With vdW-DF3-opt2, we obtain for tetragonal MgNaAgSnS<sub>4</sub> (I-4, No. 82) (remark: doubtful: the cell and its end members may not have kept one structure) a mixing energy relative to MgAg<sub>2</sub>SnS<sub>4</sub> and MgNa<sub>2</sub>SnS<sub>4</sub> in the I-4 structure of 17.04 meV atom⁻¹.